First-principles data

r2SCAN predicts that TiPdTeO₆ [P-31c] has an avg. spin mag. moment per Pd (own + induced) of 1.93 Bohr magnetons.
r2SCAN+U predicts that RbLaMnWO6 [P21] has an avg. spin mag. moment per Mn (own + induced) of 5 Bohr magnetons.
r2SCAN predicts that IrK₂Br₂Cl₄ [I4/mmm] has an avg. spin mag. moment per Ir (own + induced) of 0.99 Bohr magnetons.
r2SCAN predicts that ordered CoGa₀.₅Al₀.₅ [P4/mmm] has an avg. spin mag. moment per Co (own + induced) of 0.45 Bohr magnetons.
r2SCAN gives Fe₂Ba₃O₅Te [P4/mmm] an avg. spin mag. moment per Fe (own + induced) of 4.62 Bohr magnetons.
r2SCAN+U predicts that SrCoO3 [C2/c] has an avg. spin mag. moment per Co (own + induced) of 1 Bohr magnetons.
r2SCAN+U gives the zinc vanadium fluoride ZnVF₆ [C2/m] an avg. spin mag. moment per V (own + induced) of 1 Bohr magnetons.
r2SCAN gives OsNaO₂F₂ [P2₁/c] an avg. spin mag. moment per Os (own + induced) of 1.89 Bohr magnetons.
r2SCAN+U gives CrBF₅ [C2/c] an avg. spin mag. moment per Cr (own + induced) of 4 Bohr magnetons.
r2SCAN+U+rVV10 gives Al₂MnI₄Br₄ [C2/m] an avg. spin mag. moment per Mn (own + induced) of 5 Bohr magnetons.
r2SCAN+U predicts that K3ZnMn2F9 [P-3m1] has an avg. spin mag. moment per Mn (own + induced) of 5 Bohr magnetons.
r2SCAN predicts that La₂Sc₂CBi₂ [I4/mmm] has an avg. spin mag. moment per La (own + induced) of 0.28 Bohr magnetons and an avg. spin mag. moment per Sc (own + induced) of 0.31 Bohr magnetons.
r2SCAN+U+rVV10 predicts that the cesium lithium molybdenum bromide CsLiMoBr₆ [C2] has an avg. spin mag. moment per Mo (own + induced) of 2 Bohr magnetons.
r2SCAN+U predicts that the lanthanum chromium tungsten oxide LaCrWO₆ [P-31c] has an avg. spin mag. moment per Cr (own + induced) of 3 Bohr magnetons.
r2SCAN predicts that FeK₂IO₆ [Fm-3m] has an avg. spin mag. moment per Fe (own + induced) of 4.88 Bohr magnetons.
r2SCAN predicts that VZnSn4 [P4/mcc] (remark: The state that began with all its spins parallel has lost its moments, and lies 40 meV per spin above this order in r2SCAN, which is far less than parallel spins do in the model. So its spins don't follow the model, and none of these values can be relied on) has an avg. spin mag. moment per V (own + induced) of 1.58 Bohr magnetons.
r2SCAN gives the aluminum chromium sulfide Al₂CrS₄ [I-4] an avg. spin mag. moment per Cr (own + induced) of 4 Bohr magnetons.
r2SCAN+U+rVV10 predicts that the rubidium sodium chromium iodide Rb₂NaCrI₆ [C2/m] has an avg. spin mag. moment per Cr (own + induced) of 3 Bohr magnetons.
r2SCAN predicts that V₆PtAu intermetallic [Pm-3] (remark: The state that began with all its spins parallel has moments of quite other sizes, and lies 32 meV per spin above this order in r2SCAN, which is far less than in the model. So its spins don't follow the model, and none of these values can be relied on) has an avg. spin mag. moment per V (own + induced) of 1.1 Bohr magnetons.
r2SCAN gives the rubidium cobalt rhodium selenide RbCoRhSe₃ [P2₁/m] (remark: With all its spins parallel, the crystal lies 71 meV per spin above this order in r2SCAN, which is far more than in the model. So its spins don't follow the model, and none of these values can be relied on) an avg. spin mag. moment per Co (own + induced) of 2.71 Bohr magnetons.
r2SCAN predicts that the lanthanum iron carbide La₂FeC₄ [Ibam] (remark: With all its spins parallel, the crystal lies 82 meV per spin above this order in r2SCAN, which is far less than in the model. So its spins don't follow the model, and none of these values can be relied on) has an avg. spin mag. moment per Fe (own + induced) of 1.51 Bohr magnetons.
r2SCAN+U gives CrMnGeO₆ [P4₂nm] an avg. spin mag. moment per Mn (own + induced) of 3 Bohr magnetons and an avg. spin mag. moment per Cr (own + induced) of 2 Bohr magnetons.